Calculated properties

With DFT (r2SCAN), we obtain for EuSnTeO6 (space group P312) (at 300 K) a lattice component of thermal conductivity (κ<sub>l</sub>) of 5.6 W m-1 K-1, an isotopically pure κ<sub>ph</sub> of 5.6 W m-1 K-1, a κ<sub>lat</sub> (grain size 100 nm) of 3.9 W m-1 K-1, a thermal diffusivity of the lattice of 2.5 mm²/s, a C<sub>V</sub> of 2.24 MJ/(m³ K) and a C<sub>v</sub>-weighted anharmonic phonon linewidth as % of frequency of 1.9.
Calculations on Mn(PO<sub>4</sub>)F (space group P-1, #2) (at 600 K) with r²SCAN+U yield a κ<sub>lat</sub> (a axis) of 5.5 W m-1 K-1, a κ<sub>lat</sub> (b axis) of 6.0 W m-1 K-1 and a κ<sub>L</sub>,c of 6.7 W m-1 K-1.
Calculations on CuAlSeS (space group Cc, #9) (at 600 K) with DFT (r2SCAN) yield a κ<sub>lat</sub> (a axis) of 2.6 W m-1 K-1, a κ<sub>lat</sub> (b axis) of 2.4 W m-1 K-1 and a κ<sub>L</sub>,c of 2.8 W m-1 K-1.
With DFT (r2SCAN), we obtain for In2WO6 (space group P42/mnm) (at 600 K) a lattice component of thermal conductivity (κ<sub>l</sub>) of 5.6 W m-1 K-1, an isotopically pure κ<sub>ph</sub> of 5.6 W m-1 K-1, a κ<sub>lat</sub> (grain size 100 nm) of 4.3 W m-1 K-1, a thermal diffusivity of the lattice of 1.8 mm²/s, a C<sub>V</sub> of 3.11 MJ/(m³ K) and a C<sub>v</sub>-weighted anharmonic phonon linewidth as % of frequency of 5.3.
With DFT (r2SCAN), we obtain for NbS (space group P-6m2) (at 600 K) (remark: metallic, and in good metals electrons carry most of the heat; by r2SCAN, their part is 40 W/(m K) at 300 K; the lattice part leaves out scattering by electrons, so may be too high) a lattice component of thermal conductivity (κ<sub>l</sub>) of 13 W m-1 K-1, an isotopically pure κ<sub>ph</sub> of 13 W m-1 K-1, a κ<sub>lat</sub> (grain size 100 nm) of 8.7 W m-1 K-1, a thermal diffusivity of the lattice of 4.9 mm²/s, a C<sub>V</sub> of 2.56 MJ/(m³ K) and a C<sub>v</sub>-weighted anharmonic phonon linewidth as % of frequency of 1.5.
With DFT (r2SCAN), we obtain for BIT (space group Cc, #9) (at 300 K) a lattice component of thermal conductivity (κ<sub>l</sub>) of 1.2 W m-1 K-1, an isotopically pure κ<sub>ph</sub> of 1.2 W m-1 K-1, a κ<sub>lat</sub> (grain size 100 nm) of 1.2 W m-1 K-1, a thermal diffusivity of the lattice of 0.48 mm²/s, a C<sub>V</sub> of 2.58 MJ/(m³ K) and a C<sub>v</sub>-weighted anharmonic phonon linewidth as % of frequency of 7.7.
With r²SCAN+U, we obtain for BiCr<sub>3</sub>(BO<sub>3</sub>)<sub>4</sub> (space group R32, #155) (at 600 K) a κ<sub>lat</sub> (a axis) of 4.5 W m-1 K-1, a κ<sub>lat</sub> (b axis) of 4.5 W m-1 K-1 and a κ<sub>L</sub>,c of 4.6 W m-1 K-1.
With DFT (r2SCAN), we obtain for cubic calcium difluoride (at 600 K) a lattice component of thermal conductivity (κ<sub>l</sub>) of 5.1 W m-1 K-1, an isotopically pure κ<sub>ph</sub> of 5.2 W m-1 K-1, a κ<sub>lat</sub> (grain size 100 nm) of 4.5 W m-1 K-1, a thermal diffusivity of the lattice of 1.7 mm²/s, a C<sub>V</sub> of 2.98 MJ/(m³ K) and a C<sub>v</sub>-weighted anharmonic phonon linewidth as % of frequency of 6.2.
With DFT (r2SCAN), we obtain for thorium orthogermanate (space group I4<sub>1</sub>/amd, #141) (at 300 K) a lattice component of thermal conductivity (κ<sub>l</sub>) of 11 W m-1 K-1, an isotopically pure κ<sub>ph</sub> of 11 W m-1 K-1, a κ<sub>lat</sub> (grain size 100 nm) of 6.6 W m-1 K-1, a thermal diffusivity of the lattice of 5.1 mm²/s, a C<sub>V</sub> of 2.21 MJ/(m³ K) and a C<sub>v</sub>-weighted anharmonic phonon linewidth as % of frequency of 1.3.
With r²SCAN+rVV10, we obtain for BiSbTe<sub>3</sub> (space group P2/m, #10) (at 300 K) a κ<sub>lat</sub> (a axis) of 1.9 W m-1 K-1, a κ<sub>lat</sub> (b axis) of 1.8 W m-1 K-1 and a κ<sub>L</sub>,c of 0.59 W m-1 K-1. As measured, BiSbTe3 (R-3m) has a thermal conductivity of 0.6 W/(m K) (single crystal, in the basal plane, 298 K, lattice part, p-type) and a thermal conductivity of 1 W/(m K) (lattice part, p-type).
Calculations on MgSiAsP (space group Cc) (at 600 K) with DFT (r2SCAN) yield a lattice component of thermal conductivity (κ<sub>l</sub>) of 8.1 W m-1 K-1, an isotopically pure κ<sub>ph</sub> of 8.2 W m-1 K-1, a κ<sub>lat</sub> (grain size 100 nm) of 4.3 W m-1 K-1, a thermal diffusivity of the lattice of 4.5 mm²/s, a C<sub>V</sub> of 1.80 MJ/(m³ K) and a C<sub>v</sub>-weighted anharmonic phonon linewidth as % of frequency of 1.7.
Calculations on NiAs<sub>2</sub>O<sub>4</sub> (space group P4<sub>2</sub>/mbc, #135) (at 300 K) with r²SCAN+U yield a lattice component of thermal conductivity (κ<sub>l</sub>) of 6.9 W m-1 K-1, an isotopically pure κ<sub>ph</sub> of 7.0 W m-1 K-1, a κ<sub>lat</sub> (grain size 100 nm) of 4.3 W m-1 K-1, a thermal diffusivity of the lattice of 3.0 mm²/s, a C<sub>V</sub> of 2.33 MJ/(m³ K) and a C<sub>v</sub>-weighted anharmonic phonon linewidth as % of frequency of 1.5.
Calculations on La<sub>4</sub>O<sub>4</sub>SeS<sub>2</sub> (space group Amm2, #38) (at 300 K) with DFT (r2SCAN) yield a lattice component of thermal conductivity (κ<sub>l</sub>) of 6.3 W m-1 K-1, an isotopically pure κ<sub>ph</sub> of 6.3 W m-1 K-1, a κ<sub>lat</sub> (grain size 100 nm) of 4.1 W m-1 K-1, a thermal diffusivity of the lattice of 3.5 mm²/s, a C<sub>V</sub> of 1.78 MJ/(m³ K) and a C<sub>v</sub>-weighted anharmonic phonon linewidth as % of frequency of 1.7.
With DFT (r2SCAN), we obtain for half-Heusler VCoGe (at 600 K) a lattice component of thermal conductivity (κ<sub>l</sub>) of 16 W m-1 K-1, an isotopically pure κ<sub>ph</sub> of 16 W m-1 K-1, a κ<sub>lat</sub> (grain size 100 nm) of 11 W m-1 K-1, a thermal diffusivity of the lattice of 5.3 mm²/s, a C<sub>V</sub> of 2.95 MJ/(m³ K) and a C<sub>v</sub>-weighted anharmonic phonon linewidth as % of frequency of 0.72.
With DFT (r2SCAN), we obtain for beta-lanthanum pentaborate (at 300 K) a κ<sub>lat</sub> (a axis) of 4.5 W m-1 K-1, a κ<sub>lat</sub> (b axis) of 2.9 W m-1 K-1 and a κ<sub>L</sub>,c of 4.1 W m-1 K-1.
With DFT (r2SCAN), we obtain for calcium thioaluminate (space group Pnma, #62) (at 300 K) a lattice component of thermal conductivity (κ<sub>l</sub>) of 3.8 W m-1 K-1, an isotopically pure κ<sub>ph</sub> of 3.8 W m-1 K-1, a κ<sub>lat</sub> (grain size 100 nm) of 2.6 W m-1 K-1, a thermal diffusivity of the lattice of 2.3 mm²/s, a C<sub>V</sub> of 1.67 MJ/(m³ K) and a C<sub>v</sub>-weighted anharmonic phonon linewidth as % of frequency of 2.0.
Calculations on BaAu<sub>2</sub>P<sub>4</sub> (space group Fddd, #70) (at 600 K) with DFT (r2SCAN) yield a lattice component of thermal conductivity (κ<sub>l</sub>) of 1.5 W m-1 K-1, an isotopically pure κ<sub>ph</sub> of 1.5 W m-1 K-1, a κ<sub>lat</sub> (grain size 100 nm) of 1.4 W m-1 K-1, a thermal diffusivity of the lattice of 0.87 mm²/s, a C<sub>V</sub> of 1.73 MJ/(m³ K) and a C<sub>v</sub>-weighted anharmonic phonon linewidth as % of frequency of 3.0.